Computed values

Y₂RuRhI (space group P6₃mc) by r²SCAN+rVV10 => magnetic moment 0.00 μB/formula unit
Cs₂Sn₂O₃ (space group I2₁3) by r²SCAN+rVV10 => total spin moment per formula unit 0.00 μB
GdPdSn (space group P6̄2m) by r²SCAN (remark: other calculations of this phase find no net moment) => total magnetic moment per formula unit 7.23 μB
HfAl₃Si (space group P4/nmm) by r²SCAN => magnetic moment 0.00 μB per formula unit
TlPbP₂Se₆ (space group Pc) by r²SCAN => total spin moment 0.00 μB/formula unit
Fe₆Pd₁₂Pt (space group R3̄) by r²SCAN => total magnetic moment 23.71 μB per formula unit
Mg4Co2O7 (space group Cmc21) by r²SCAN => magnetic moment 0.00 μB/formula unit
NaSc₇Hf₂N₁₀ (space group R3m) by LDA => total magnetic moment 0.00 μB per formula unit
KMg2Al3Si2O10F2 (space group C2) by r²SCAN => magnetic moment 0.00 μB per formula unit
RbMnVCl₆ (space group P312) by PBEsol (remark: another spin order may be lower) => total spin moment 7.00 μB per formula unit
HfOs₃ (space group Pm3̄m) by r²SCAN => total spin moment 0.00 μB per formula unit
YTiOF₅ (space group I4mm) by r²SCAN => total magnetic moment per formula unit 0.00 μB